DFT results

crystal; symmetry; method; AFQMC cohesive energy [eV/atom]; relative correlation contribution to the cohesive energy [%]
BaMgSbBr; P4/nmm, No. 129; AFQMC on cohesion (with the RPA's size correction); 3.39; 35
chalcopyrite MgSiAs2; I-42d; AFQMC on cohesion (with the RPA's size correction); 3.462; 46
CsMgAs (cesium magnesium arsenide); P4/nmm, No. 129; AFQMC on cohesion (with the RPA's size correction); 2.58; 48.6